Calculated properties

[r2SCAN+rVV10] NaBr (110)/ZnAl₂O₄ (110) interface, fit 2: W_sep = 0.728 J/m², minimum interfacial distance = 2.10 Å, interface dipole potential = -1.50 eV
[PET-OMat-S (machine-learned potential)] triclinic BaCu₂Sb₂Se₆(010) slab (P1̄), slab thickness = 6.8 Å: surface energy = 0.1 J/m²
[r2SCAN] La2Ir4CuSn3 (P-4m2): magnitude of the Cu quadrupole coupling constant = 5.73 MHz, Cu NQR frequency ν_NQR (highest line) = 2.86 MHz
[HSE06 + SOC] MgCdTeSe (R3m), electrons: peak thermoelectric power factor per relaxation time at 300 K = 1.6 ×10¹⁰ W/(m K² s), peak thermoelectric power factor per relaxation time at 600 K = 4.4 ×10¹⁰ W/(m K² s), peak thermoelectric power factor per relaxation time at 900 K = 8.0 ×10¹⁰ W/(m K² s)
[r2SCAN] rhombohedral Sc₂O₃ (R3̄c): C11 = 334 GPa, C12 = 160 GPa, C13 = 119 GPa, C33 = 265 GPa, C44 = 92.6 GPa, C14 = 11.9 GPa
[r2SCAN] K2SnF6 (P-3m1): K 3p PDOS per atom integrated over occupied states = 6.0, occupied K 3p band center relative to the valence band maximum = -9.01 eV, Sn 5s PDOS per atom integrated over occupied states = 0.5, occupied Sn 5s band center relative to the valence band maximum = -4.83 eV, Sn 5p PDOS per atom integrated over occupied states = 0.7, occupied Sn 5p band center relative to the valence band maximum = -2.56 eV
[r2SCAN + SOC] monoclinic BaVO₂(PO₄) (P2₁/c), electron transport (remark: The electrons are so heavy that they may hop rather than move in bands, which the calculation assumes): Seebeck coefficient at 600 K and a carrier concentration of 1e+18 cm⁻³ = -765 μV K⁻¹, Seebeck coefficient at 600 K and a carrier concentration of 1e+19 cm⁻³ = -567 μV K⁻¹, Seebeck coefficient at 600 K and a carrier concentration of 1e+20 cm⁻³ = -368 μV K⁻¹, Seebeck coefficient at 600 K and a carrier concentration of 1e+21 cm⁻³ = -164 μV K⁻¹
[r2SCAN] orthorhombic GaAlN₂ (Pmc2₁), -3% (001) biaxial strain: V/N = 10 Å^3/atom
[r2SCAN+rVV10] non-crystalline Al-Y-O (cation ratio Al:Y = 58:42) (remark: a learned potential made the glass): volumetric mass density = 4.110 g/cc, Young's modulus = 120.849 GPa, ⟨CN_cation⟩ = 5.271, average bond distance = 2.060 Å, formation energy = -3.503 eV per atom
[r2SCAN+rVV10] trigonal WAlGe (P3₂12): elongation of the Wulff shape = 1.12, equilibrium morphology flatness = 1, area-averaged γ of the equilibrium crystal shape (ECS) = 2.229 J/m², 5 nm particle formation energy = 0.170 eV per atom, sphericity of the equilibrium crystal shape = 0.96
[r2SCAN] hexagonal DyNiIn (P6̄2m): reflectivity at 450 nm = 50 %, reflectivity at 550 nm = 55 %, reflectivity at 633 nm = 51 %, reflectivity at 650 nm = 51 %
[G₀W₀@r2SCAN, with spin-orbit coupling where it matters, averaged at 300 K, over all directions] rhombohedral LaGaO₃ (R3̄c): average effective mass of holes in one-shot GW = 1.34 mₑ